Calculated properties

Q: What does r2SCAN+D3 give for Zr5Pb3 [P63/mcm]?
A: The cell volume is 371.7 Å³, the number of atoms in the cell is 16 and the volume per atom is 23.23 Å³.

Task: estimate the GGA-PBEsol result for Al3Zn2 [P-1].
Answer: unit cell volume (5 atoms) 77.80 Å³

Task: estimate the HSE06 hybrid DFT result for Y4MgZn [P4/mmm].
Answer: volume of the conventional unit cell (6 atoms) 169.8 Å³

Task: estimate the r2SCAN meta-GGA result for Be4Hg2S3Se3 [P3m1].
Answer: unit-cell volume 231.7 Å³, number of formula units Z 1 and volume per atom 19.30 Å³

Task: estimate the r2SCAN meta-GGA result for FeIn2Si [P4/nmm].
Answer: volume of the conventional unit cell 583.0 Å³, number of formula units Z 8 and volume per atom 18.22 Å³

Q: What does PBE+D3(BJ) give for SnMo2TaSe3S5 [P3m1]?
A: The unit-cell volume (Z = 1) is 236.7 Å³.

Q: What does revTPSS give for Co3Y [R-3m]?
A: The cell volume V (hexagonal axes, 36 atoms) is 503.6 Å³ and the volume per atom is 13.99 Å³.

Task: estimate the r2SCAN meta-GGA result for TlCdK [Imma].
Answer: cell volume V 375.7 Å³ and number of atoms in the cell 12

Task: estimate the HSE06 hybrid DFT result for Ni12Pt3Mn [P4/mmm].
Answer: cell volume (16 atoms) 197.8 Å³

Q: What does PET-OMAD-S+D3(BJ) (machine-learned potential) give for AlRbSiO4 [P63]?
A: The cell volume V (14 atoms) is 205.8 Å³.

Q: What does HSE12 give for ordered Sr0.5Ba0.5CuAs [P-3m1]?
A: The cell volume (6 atoms) is 143.3 Å³.

Task: estimate the r2SCAN meta-GGA result for Be4MgO5 [I-4].
Answer: unit cell volume 153.6 Å³, number of formula units Z 2 and volume per atom 7.680 Å³

Task: estimate the GGA-PBE result for InN [F-43m].
Answer: unit-cell volume 128.9 Å³ and number of atoms in the cell 8

Task: estimate the EAM (force field) result for AuCoFe2 [Pmmm] (remark: doubtful: it relaxed to a cell whose proportions differ from the given one's by over 8%).
Answer: conventional cell volume 51.21 Å³, number of atoms in the cell 4 and volume per atom 12.80 Å³

Q: What does r2SCAN meta-GGA give for PdCa4O6 [R-3c]?
A: The unit cell volume (hexagonal axes) is 834.2 Å³ and the number of atoms in the cell is 66.

Q: What does SevenNet-l3i5 (machine-learned potential) give for Al3WNb2 [R-3m]?
A: The conventional cell volume (hexagonal axes, Z = 3) is 295.1 Å³.

Task: estimate the r2SCAN meta-GGA result for Ta3Se4 [P63/m].
Answer: cell volume V (Z = 2) 304.2 Å³

Q: What does r2SCAN meta-GGA give for Ni2Mg2H3 [R-3m]?
A: The conventional cell volume (hexagonal axes) is 189.2 Å³, the number of formula units Z is 3 and the volume per atom is 9.010 Å³.

Task: estimate the r2SCAN meta-GGA result for TiAlLa3S7 [P63].
Answer: unit cell volume 557.3 Å³, number of formula units Z 2 and volume per atom 23.22 Å³

Task: estimate the r2SCAN+rVV10 result for NaCa2NiCl3 [P4/mmm].
Answer: conventional cell volume (Z = 1) 170.5 Å³

Task: estimate the r2SCAN meta-GGA result for PdCsF3 [Pm-3m].
Answer: cell volume V 85.45 Å³ and number of atoms in the cell 5

Task: estimate the GGA-PBE result for Heusler MnCo2Ge.
Answer: unit cell volume 187.7 Å³, number of formula units Z 4 and volume per atom 11.73 Å³

Task: estimate the r2SCAN meta-GGA result for Ti2CoAl8 [P4/mmm].
Answer: unit cell volume 167.5 Å³, number of atoms in the cell 11 and volume per atom 15.23 Å³

Q: What does r2SCAN meta-GGA give for Be2BaS3 [Cmcm]?
A: The cell volume (Z = 4) is 483.4 Å³.